DFT results

| crystal | space group | case | method | remark | result |
|---|---|---|---|---|---|
| C20H20CoN2O8 | P-1, #2 | - | r2SCAN+rVV10 | - | number of electrons in occupied 2p states per C atom 2.6; DOS-weighted average of E − E_VBM over occupied C 2p states -6.04 eV; number of electrons in occupied 2p states per O atom 4.7; DOS-weighted average of E − E_VBM over occupied O 2p states -4.83 eV |
| W76Al18Nb6 glass | - | - | r²SCAN | a learned potential made the glass; some cells are partly ordered; this method failed its lab check | thermal conductivity (electronic + lattice) at room temperature 4.98 W/(m·K); κel(300 K) 4.47 W/(m·K); κph at room temperature 0.51 W/(m·K) |
| MoB2O6 | C2 | - | HSE06 | - | cell volume per atom 15 Å³/atom |
| AlAsGaP | Pmm2, #25 | under 3 GPa | HSE06 | - | theoretical band gap 1.8 eV |
| Br6CdSr2 | P-31m, #162 | under 1.5 GPa | SCAN+rVV10 | - | cell volume per atom 32 Å³/atom |
| Ni(111)/tetragonal zirconia-type HfO2(101) interface | - | - | r2SCAN+rVV10 | this method failed a lab check: a work of adhesion's change between two substrates | work of separation W_sep 1.46 J m⁻²; interfacial work of adhesion (bounded above by 2γ of the metal) 1.46 J m⁻²; wetting angle 114 degrees |
| Bi2O5Sr2 | P21/m, #11 | substitutional nitrogen impurity at the oxygen site (NO), on the 2e position, fractional coordinates 0.52, 0.25, 0.75 | r2SCAN with HSE06 band edges | - | E(2+/3+) - E_VBM 0.11 eV; E_CBM - E(2+/3+) 3.10 eV; E(−/0) - E_VBM 1.34 eV; E_CBM - E(−/0) 1.87 eV |
| B3TaZr | Cmcm, #63 | - | r²SCAN | - | shear modulus G 230 GPa; elastic modulus (E) 536 GPa; Poisson's ratio σ 0.17; ρ_calc 9.51 g/cm^3; bulk modulus 268 GPa; Ranganathan–Ostoja-Starzewski anisotropy index 0.15 |
| CaGe2O5 | P-1, #2 | - | r2SCANh | - | net magnetic moment μ 0.0 μ_B/atom |
| BiGaGe | R-3m, #166 | - | LDA | - | minimum optical phonon frequency ω_min at the Γ point (imaginary modes negative) 30.19 cm⁻¹ |
| O2SnSr | Pmmn, #59 | - | HSE06 | - | theoretical smallest direct gap 1.899 eV |
| CuFePt6 | P4/mmm, #123 | - | PBEsol | - | minimum optical phonon frequency ω_min at the Γ point (imaginary modes negative) 82.02 cm⁻¹ |
| Mg6Pd5Pt | Cmmm, #65 | - | r²SCAN | - | heat of formation -0.8 eV per atom |
| Fm-3m Cu(100) on F-43m SiGe(110) | - | - | r2SCAN+rVV10 | this method failed a lab check: work of separation | work of separation W_sep 2.48 J m⁻² |
| Na3PoS2 | Ibam, #72 | - | HSE06 | - | theoretical band gap 0.0 eV |
| SbSn4Te5 | I4/m, #87 | - | r2SCAN+rVV10 | - | free-carrier plasma energy without interband screening 3.94 eV; energy of the lowest plasmon mode 5.47 eV; plasmonic FOM (−Re ε/Im ε) at 633 nm 0.87; absorptance averaged over the solar spectrum in the opaque limit 27 %; T_vis of a 10 nm film 14 %; width of the hyperbolic frequency range 0.00 eV |